First-principles data

UPO4Cl (Cmcm) / r²SCAN / largest spin moment on one atom: 1.664 μB
Cr2MoTe6 (C2/m), cell parameters taken from V2MoTe6 / HSE (remark: doubtful) / largest spin moment on one atom: 3.093 μB